First-principles data

Crystal & Symmetry & System & observed & Theory & Remark & ω_max(Γ) [cm^-1] \\
\hline
defect chalcopyrite Al2HgS4 & - & - & - & r2SCAN & without LO-TO splitting & 452 \\
SrMo3O14P2 & P21/m, #11 & - & - & r2SCAN+U & without LO-TO splitting & 1164 \\
Zn5Co & R32, #155 & - & - & HISS & without LO-TO splitting & 233 \\
KHg2Cl5 & Immm & - & - & vdW-DF-cx & doubtful: it relaxed to a cell whose proportions differ from the given one's by over 8%; without LO-TO splitting & 261 \\
Zr2ScN3 & P-3m1, #164 & - & - & PBEsol & without LO-TO splitting & 546 \\
NaSn2(AsO4)3 & R-3c & - & - & r2SCAN & has imaginary modes; without LO-TO splitting & 1010 \\
Hg6ZnS2Se5 & R3m & - & - & Stillinger-Weber (force field) & without LO-TO splitting & 339 \\
beta-Sn & - & (100) biaxial strain, ε = +1.6% & Sn (β-Sn, I41/amd): highest zone-centre phonon = 126.6 cm⁻¹ (Γ5 mode, zero-pressure value of fit to pressure data, Raman spectroscopy) & LDA & without LO-TO splitting & 129 \\
PbZn3Te4 & R3m & on the lattice of HgZn3Te4 & - & MACE-MPA-0+D3(BJ) (machine-learned potential) & without LO-TO splitting & 203 \\
In2YRbCl6 & R3, #146 & - & - & SevenNet-l3i5 (machine-learned potential) & without LO-TO splitting & 249 \\
PbFe2Ca3O9 & P-3m1, #164 & - & - & r2SCAN & without LO-TO splitting & 685 \\
ordered GaTe0.25Se0.75 & P63mc, #186 & - & - & r2SCAN+rVV10 & without LO-TO splitting & 303 \\